Simulation summary

At the optB86b-vdW level, Mo2SSe2Te3W in Cm, No. 8 shows an energy relative to the composition-weighted average of WMo2SSe5 and WMo2STe5 in their Cm forms of 7.175 meV atom⁻¹.

According to r²SCAN+U+rVV10, barium manganese bromide (BaMnBr4) in I41/amd, No. 141 has a distance to the convex hull of 90 meV atom⁻¹ and a ρ_calc of 3.71 g/cm3.

At the r²SCAN+rVV10 level, rubidium lead mercury telluride (Rb2PbHg2Te4) in C2/m, No. 12 shows a distance to the convex hull of 6 meV atom⁻¹, a cohesive energy of 2.46 eV per atom, a ρ_calc of 6.58 g/cm3 and a formation energy with SOC of -0.637 eV per atom.

According to r²SCAN+rVV10 with HSE06 band edges, a Cu interstitial defect in indium(III) bromide in R-3, No. 148 (remark: further charges may be stable) has an E_ZPL (electron capture, initial charge +2) of 2.90 eV, a d_FC (electron capture, initial charge state +2) of 0.60 eV, an avg. phonon energy (e⁻ capture at q = +2) of 16 meV, a HR factor S, lower limit (e⁻ capture, charge state +2) of 37.9 and a vertical emission energy for radiative electron capture by the +2 state of 2.30 eV.

According to r²SCAN+rVV10, hexagonal Co(0001) deposited on cubic Si(111) has a minimum interfacial distance of 2.22 angstrom and an interface dipole of 0.309 eV.

At the r²SCAN+U level, CrNbO4 in C2/m shows an electron effective mass of 1.90 m₀.

At the r2SCAN level, GdAu in Cmcm shows an electric field gradient V_zz at Gd of 3.03 ×10²¹ V/m², an asymmetry parameter η of the Gd EFG tensor of 0.99, an absolute value of eQV_zz/h at the gadolinium nucleus of 93.1 MHz and a highest zero-field quadrupole resonance frequency of the Gd nuclei of 53.6 MHz.

According to r²SCAN with spin–orbit coupling, conduction electrons in Pt4S3Se in P-4m2, No. 115 (remark: The undoped crystal's own electrons and holes change the coefficient by 10 μV/K or more up to 10¹⁸ per cm³ at 600 K and up to 10¹⁹ at 900 K, and the second set's often at heavier doping and lower temperature too. Those values hang on the gap, and on giving electrons and holes the same relaxation time. r2SCAN usually makes a gap too narrow. HSE06 gives these bands a gap of 1.44 eV) has an absolute Seebeck coefficient S(T = 300 K) at doping level N = 1e+18 cm⁻³ of -511 μV/K, an absolute Seebeck coefficient S(T = 300 K) at doping level N = 1e+19 cm⁻³ of -314 μV/K, an absolute Seebeck coefficient S(T = 300 K) at doping level N = 1e+20 cm⁻³ of -134 μV/K and an absolute Seebeck coefficient S(T = 300 K) at doping level N = 1e+21 cm⁻³ of -51 μV/K.

At the PBEsol level, magnesium zinc selenide (MgZnSe2) in R3m, No. 160 (remark: without LO-TO splitting) shows a highest optical phonon frequency at Γ of 294 cm⁻¹.

According to r2SCAN, strontium palladium silicide (Sr3Pd2Si4) in C2/m, No. 12 has an interband ε_2 at 3 eV of 9.0 and an interband ε_2 at 5 eV of 5.8.

According to r2SCAN, Mg2Ir2Zn intermetallic in P4/mbm, No. 127 has an optical absorption per unit volume of a small spherical particle in water between 400 and 700 nm of 17 μm²/μm³ and an optical absorption per unit volume of a small spherical particle in water between 700 and 1350 nm of 4.3 μm²/μm³.

At the r2SCAN level, Hf2PdZn6 intermetallic in P-3m1, No. 164 shows a ħω_p (intraband, unscreened) of 3.71 eV, a smallest eigenvalue of the unscreened plasma frequency tensor of 3.35 eV, an energy of the lowest plasmon mode of 13.88 eV, a plasmonic FOM (−Re ε/Im ε) at 633 nm of 0.39, an α_s (opaque sample) of 36 % and a luminous transmittance of a 10 nm thick film of 30 %.

At the r²SCAN+rVV10 level, As4Ba3Ge2 in C2/c, No. 15 shows a distance to the convex hull of 0.0 meV atom⁻¹, a cohesive energy of 3.97 eV per atom and a ρ_calc of 5.09 g/cm3.

At the LDA level, InZrAg intermetallic in P63/mmc, No. 194 shows a ΔE_f of -0.28 eV per atom.

According to r²SCAN+rVV10, palladium tin oxide (Pd2SnO6) in C2/m, No. 12 has an exfoliation energy per unit area of 26.2 meV/Å², an exfoliation energy of 73 meV atom⁻¹ and an E_exf (lower-energy stacking) of 27.2 meV/Å².

According to HSE06, ScPdNS in P4/mmm (on the lattice of ScNiNS) has a calculated band-gap energy of 0.00 eV.